Crystal  Space group  Method  Remark  Magnetic moment [μB/formula unit]
ZrMo₂ Laves phase  -  DFT-r2SCAN  -  0.00
YMn₂SnSi  Cmcm, orthorhombic  DFT-r2SCAN  another spin order may be lower  7.31
BaSn₂As₂  P3̄m1, trigonal  DFT-HSE06  -  0.00
Li₄BaP₂  R3̄m, rhombohedral  DFT-r2SCAN  -  0.00
RbCrSe₂  C2/c, monoclinic  DFT-PBEsol  -  0.00
CsTiMoO₄(AsO₄)  P3, trigonal  DFT-r2SCAN  -  0.00
trimolybdenum silicide  P4₂/nbc, tetragonal  DFT-r2SCAN  -  0.00
Au₄In₃Sn₂Sb  P3m1, trigonal  r²SCAN+rVV10  -  0.00